DFT results

Crystal, Symmetry, Method, Result
YAl3Si2O10, "Pnn2, orthorhombic", DFT (PBEsol), cell volume V (Z = 2) 386.4 Å³
Hf3In2Ga, P4/mmm, r2SCAN meta-GGA, cell volume V 121.4 Å³; number of atoms in the cell 6; volume per atom 20.24 Å³
Sr2GeO4, P21/m, r2SCAN+rVV10, cell volume V (14 atoms) 215.9 Å³
tetragonal LiBO2, -, rev-vdW-DF2, cell volume V (Z = 4) 115.5 Å³
matlockite-type BaFI, "P4/nmm, tetragonal", DFT (PBE), cell volume V (6 atoms) 180.9 Å³
Co4Cu5Si3, "P-43m, cubic", DFT (PBE), cell volume V (Z = 1) 160.1 Å³
CrRh, "Amm2, orthorhombic", MACE-MPA-0 (machine-learned potential), cell volume V (Z = 6) 157.7 Å³; volume per atom 13.14 Å³
Ti6BAs2, "P-62m, hexagonal", MACE-MPA-0 (machine-learned potential), cell volume V 133.7 Å³; number of atoms in the cell 9